Computed values

| Crystal | Space group | Method | Remark | Result | observed |
|---|---|---|---|---|---|
| defect stannite HgIn₂Te₄ | - | r2SCAN+rVV10 | - | ρ 6.38 g/cc; energy relative to the most stable decomposition products -16 meV per atom; cohesive energy 2.67 eV/atom | HgIn2Te4 (tetragonal, chalcopyrite type, I-4): density = 6.34 g/cm³ (directly measured) |
| Li₂TaNbO₆ | C2 | PBE | doubtful | effective mass of electrons 4.24 mₑ | - |
| CaRhIn5 | P4/mmm | r2SCAN | - | volume 23 Å³/atom | - |
| NaYSe2 | R-3m | PET-OMAD-S (machine-learned potential) | - | elastic modulus C44 21.74 GPa; Poisson's ratio (Voigt–Reuss–Hill average) 0.234; v_L (polycrystal) 3.987 km/s; isotropic aggregate V_S 2.348 km/s; elastic Debye temperature θ_D 265.1 K | - |
| AlRhSe₃ | Pna2₁ | r2SCAN | - | ρ 6.36 g/cc; energy relative to the most stable decomposition products 79 meV per atom; cohesive energy 4.01 eV/atom | - |
| Ce₂TiO₆ | Ccce | r2SCAN | - | volume 13 Å³/atom | - |
| VP2O7 | P21/c | r2SCAN+U | - | ρ 3.53 g/cc; energy relative to the most stable decomposition products 32 meV per atom | - |
| Sr₂EuSbO₆ | R-3 | r2SCAN | - | ρ 6.25 g/cc; energy relative to the most stable decomposition products 8 meV per atom; cohesive energy 5.26 eV/atom | Sr2EuSbO6 (tetragonal): density = 6.3 g/cm³ |